DFT results

r2SCAN+rVV10 run on MgCl2 (0001)/Er2O2Se (0001) junction finished: work of separation (WoS) = 0.389 J m-2, minimum interfacial distance = 3.15 Å, potential step due to the interface dipole = -0.559 eV
r2SCAN+SOC run on BaMg4Si3 in P4/mmm (remark: The undoped crystal's own electrons and holes change the coefficient by 10 μV/K or more up to 10²¹ per cm³ at 300 K, up to 10²¹ at 600 K and up to 10²¹ at 900 K, and the second set's often at heavier doping and lower temperature too. Those values hang on the overlap, and on giving electrons and holes the same relaxation time. r2SCAN can close a real gap. HSE06 gives these bands no gap) finished: Seebeck coefficient α at 300 K without doping = 24 μV K⁻¹, Seebeck coefficient α at 600 K without doping = 41 μV K⁻¹, Seebeck coefficient α at 900 K without doping = 42 μV K⁻¹
r2SCAN+SOC run on Sr3YRhO6 (strontium yttrium rhodium oxide) in #167, hole-type charge carriers (remark: The holes are so heavy that they may hop rather than move in bands, which the calculation assumes) finished: Seebeck coefficient α for a doping density of 1e+18/cm³ at 900 K = 843 μV K⁻¹, Seebeck coefficient α for a doping density of 1e+19/cm³ at 900 K = 644 μV K⁻¹, Seebeck coefficient α for a doping density of 1e+20/cm³ at 900 K = 446 μV K⁻¹, Seebeck coefficient α for a doping density of 1e+21/cm³ at 900 K = 247 μV K⁻¹
r2SCAN run on CaMn2Ge2 (calcium manganese germanide) in #139 finished: interband imaginary permittivity ε″ at 3 eV = 14, interband imaginary permittivity ε″ at 5 eV = 7.4
HSE06 run on RuBaOF4 in #57 finished: calculated smallest direct gap = 2.02 eV
PBEsol run on W2Ta2HfB4C3 in #187 finished: G = 257.6 GPa, elastic modulus (E) = 614 GPa
r2SCAN run on MnCo5Zn6 intermetallic in #71 finished: electronic DOS at the Fermi energy = 0.41 per eV per atom
r2SCAN run on YbAl3CmO7 in #35 finished: total magnetic moment = 0.00 μB per formula unit
HSE06 run on TlSrMnCl5 in C2/c finished: calculated bandgap energy = 5.4 eV
r2SCAN run on PtAlO4 (platinum aluminum oxide) in #109, substitutional N on the O site (NO) (next to 2 Al and 1 Pt), 1-in-16 replacement finished: a-axis lattice constant = 6.305 Å, unit-cell parameter c = 5.979 Å, average bond length at the dopant site (3 nearest neighbors) = 1.946 Å, relative change in mean atomic volume = 0.647 %
HSE06 run on amorphous aluminum-oxygen (40 at.% Al and 60 at.% O), interstitial Zn (Zn_{i}) (remark: this method failed its lab check; a learned potential made the glass) finished: standard deviation of the (+2/+1) trap level above EV among sites = 0.58 eV, standard deviation of the (+1/0) trap level above EV among sites = 0.26 eV, standard deviation of the (+2/0) trap level above EV among sites = 0.36 eV
HSE06 run on W3MoS8 in P-6m2 finished: electronic dielectric constant = 10.5, refractive index = 3.24, optical birefringence = 1.341, sub-bandgap reflectance = 0.280, electronic polarizability αe = 39.4 Å³ per formula unit